tetragonal CaDy4Zn5 (space group P4/mmm, tetragonal) by GGA-PBEsol => logarithmic mean energy of the phonons that couple 10.1 meV, London penetration depth without defects 81 nm, coherence length without defects 85 nm, spread of the superconducting gap over the Fermi surface 35 %, product of λ and the phonons' mean square energy 102 meV²
Th3PaC4 (space group Cmmm) by GGA-PBEsol => logarithmic mean energy of the phonons that couple 23.5 meV, London penetration depth without defects 62 nm, coherence length without defects 18 nm, spread of the superconducting gap over the Fermi surface 16 %, product of λ and the phonons' mean square energy 825 meV²